Calculations on Ti₅Ru in P4/mmm with HSE06 hybrid DFT yield a volume of the unit cell (Z = 1) of 97.55 Å³.